First-principles data

HSE06 hybrid DFT gives SrMgAgSi2 (I-4m2) a unit cell volume (10 atoms) of 211.6 Å³ and a volume per atom of 21.16 Å³.
r2SCAN meta-GGA predicts that Cu3TiS4 (P-43m) has a unit cell volume of 147.1 Å³ and a number of atoms in the cell of 8.
MACE-MPA-0 (machine-learned potential) gives Sc2NbO5 (Cmc21) a unit cell volume (32 atoms) of 429.7 Å³.
r2SCAN meta-GGA predicts that LiHgI3 (C2/m) has a unit cell volume of 728.5 Å³ and a number of atoms in the cell of 20.
r2SCAN meta-GGA gives orthorhombic neodymium gallate a unit cell volume of 231.4 Å³, a number of formula units Z of 4 and a volume per atom of 11.57 Å³.
optB88-vdW predicts that ordered BaTe0.75S0.25 (Pm-3m) has a unit cell volume (8 atoms) of 331.5 Å³ and a volume per atom of 41.44 Å³.
AM05 predicts that Pt2CuAl (P4/mmm) has a unit cell volume (Z = 1) of 54.17 Å³ and a volume per atom of 13.54 Å³.
r2SCAN meta-GGA gives Zn3W5N8 (R3m) a unit cell volume (hexagonal axes) of 485.3 Å³, a number of formula units Z of 3 and a volume per atom of 10.11 Å³.